Mo7Tc(101) (space group P4/mmm) was studied in r2SCAN meta-GGA, where its surface energy equals 3.10 J/m2.

The (001) surface of Ca3Ag2Zn (space group P4/mmm) (ending in Ag over Ca and Ag) was studied in r2SCAN meta-GGA, where its work function equals 3.92 eV.

the a-HfO2/crystalline NbScC2 interface, with 2 interfacial O atoms per nm² was studied in r2SCAN with HSE06 band edges (remark: a learned potential made the glass; doubtful), where its hole barrier equals 4.397 eV.

Zr2SiAsTe2 (space group P-4m2) (+2.25% biaxial strain in the (001) plane) was studied in HSE06+D3(BJ) (remark: doubtful: it relaxed to a cell whose proportions differ from the given one's by over 8%; without LO-TO splitting), where its top optical phonon equals 351 cm-1.

CrAu6In (space group P4/mmm) was studied in r2SCAN meta-GGA, where its theoretical band gap equals 0.00 eV.

TcC3O3Cl (space group I-43m) was studied in r2SCAN+rVV10, where its energy above hull equals 131 meV/atom, its cohesive energy equals 5.86 eV/atom and its density equals 2.79 g/cm³.

Within r2SCAN meta-GGA, Sc4Ni2CuZn (space group R-3m) is found to have an absorption of a small sphere in water (400 to 700 nm) of 20 μm²/μm³ and an absorption of a small sphere in water (700 to 1350 nm) of 12 μm²/μm³.

Within r2SCAN meta-GGA, V2CrMnSi (space group R3m) (temperature: 300) is found to have a share of the heat-carrying phonons' scattering that is by four-phonon collisions at 300 K by the Boltzmann equation in r2SCAN of 7.0 % and a free path beyond which half of the heat is carried at 300 K by the Boltzmann equation in r2SCAN of 76.9 nm.